Simulation summary

- Y₂IrNi (Fm-3m), (110) face, thickness t = 11.9 Å: MACE-MPA-0 (machine-learned potential) surface energy 1.09 J/m²
- SiO2 (Fd-3m), (110) surface, ending in half a plane of O over SiO: r2SCAN surface energy 2.02 J/m²; vs experiment: SiO2 (phase not stated): mean surface energy = 0.287 J/m²
- SrHgBr₄ (I4₁/a), (110) face: r2SCAN surface energy 0.19 J/m²
- Sr₂PtO₃ (Pmm2), (101) face: r²SCAN+rVV10 (remark: may be polar) surface energy 1.12 J/m²
- Al4SnC4 (P63mc), (20-21) surface: r2SCAN (remark: may be polar) surface energy 1.83 J/m²
- Tb₂Rh₃Sn₅ (Cmc2₁), (010) face, Rh-terminated, with Sn and Sn beneath: r2SCAN surface energy 0.96 J/m²
- Zr₂TaTe₆ (C2/m), (20-1) face: r2SCAN surface energy 0.05 J/m²
- cubic perovskite CsHgF₃, (100) face, terminated by half a layer of CsF, with HgF₂ beneath: r2SCAN surface energy 0.39 J/m²
- pyrochlore bismuth stannate, (411) face: r2SCAN surface energy 1.40 J/m²
- Rb₄Ag₂H₃I₄F₅ (P1), (011) face: r²SCAN+rVV10 surface energy 0.22 J/m²
- Zr₃FeCu (C2/m), (100) face, thickness t = 7.8 Å: PET-OMat-S (machine-learned potential) (remark: doubtful) surface energy 1.44 J/m²
- TaFe₂B₂ (I4/mmm), (213) face: r2SCAN surface energy 3.06 J/m²
- CsBiMn₄Te₃ (Amm2), (110) face: r2SCAN surface energy 0.44 J/m²
- PuPd2Si2 (I4/mmm), (103) surface, ending in Pd over Si: r2SCAN surface energy 1.36 J/m²
- orthorhombic zinc silicon nitride, (120) face: r²SCAN+rVV10 surface energy 2.46 J/m²
- YRuB2 (Pnma), (100) surface, ending in Y over 2 B: r2SCAN surface energy 2.35 J/m²
- lithium thiophosphate (Pmn2₁), (110) face: r²SCAN+rVV10 surface energy 0.34 J/m²
- Zn₈Ge₃Si₄CP₁₆ (I-4), (114) face: r2SCAN surface energy 0.92 J/m²
- Ta₂Mo₂C₃ (C2/m), (101) face: r2SCAN surface energy 2.05 J/m²
- cadmium selenate (Cmcm), (112) face: r²SCAN+rVV10 surface energy 0.60 J/m²
- Ta₂Mo₁₆H₃Te₂₄ (P-1), (001) face: r2SCAN surface energy 0.29 J/m²
- V (Fd-3m), (001) surface, 4.6 Å film: MEAM (force field) surface energy 2.55 J/m²; vs experiment: V (bcc, Im-3m): mean surface energy = 2.5 J/m²
- Cd₃BeSe₄ (I-42m), (110) face: r2SCAN surface energy 0.39 J/m²
- SrCaIn₄Sb₂As₂ (P2₁/m), (100) face: r²SCAN+rVV10 surface energy 0.71 J/m²
- lead selenide (I4₁/amd), (001) face: r²SCAN+rVV10 surface energy 0.24 J/m²
- Lu₄ZrN₄ (C2/m), (001) face: r2SCAN surface energy 1.48 J/m²
- MnRhNiAl (F-43m), (110) surface, 8.3 Å film: PET-OMat-S (machine-learned potential) surface energy 1.79 J/m²
- La₄IrO₇ (C2/m), (20-1) face, O-terminated, with La beneath: r2SCAN surface energy 0.73 J/m²
- HgCd₂Te₂S (Cmc2₁), (310) face: r²SCAN+rVV10 surface energy 0.34 J/m²
- ScIn2GaO6 (Pna21), (011) surface: r2SCAN (remark: may be polar) surface energy 1.30 J/m²
- germanium ditelluride (Ibam), (100) face: r²SCAN+rVV10 surface energy 0.19 J/m²
- ilmenite-type sodium niobate, (10-17) face: r2SCAN surface energy 0.56 J/m²